First-principles data

Task: estimate the HSE06 result for S4TeZn5 in R3m, No. 160.
Answer: unit cell volume (hexagonal axes) 649.2 Å³, number of formula units Z 3 and volume per atom 21.64 Å³

Q: What does HSE06 give for CaTi2N3 (calcium titanium nitride) in Immm, No. 71?
A: The conventional cell volume is 140.7 Å³ and the number of atoms in the cell is 12.

Q: What does optB88-vdW give for Ba2SSe in P4/mmm, No. 123?
A: The conventional cell volume is 141.9 Å³ and the number of formula units Z is 1.

Task: estimate the r2SCAN+rVV10 result for LiNdCl4 (lithium neodymium chloride) in I41/a, No. 88.
Answer: unit-cell volume (Z = 4) 565.0 Å³

Q: What does SCAN give for W2Be3Si (tungsten beryllium silicide) in P63/mmc, No. 194?
A: The unit cell volume is 129.4 Å³ and the number of formula units Z is 2.

Task: estimate the r2SCAN result for K3Na2CuF9 (potassium sodium copper fluoride) in P21/m, No. 11.
Answer: unit cell volume (Z = 4) 860.4 Å³ and volume per atom 14.34 Å³

Q: What does HSE06 give for Lu4S4SeTe in C2/m, No. 12?
A: The unit cell volume is 546.1 Å³, the number of atoms in the cell is 20 and the volume per atom is 27.30 Å³.

Task: estimate the r2SCAN result for VNb3 intermetallic in P4/mmm, No. 123.
Answer: unit-cell volume 67.65 Å³, number of formula units Z 1 and volume per atom 16.91 Å³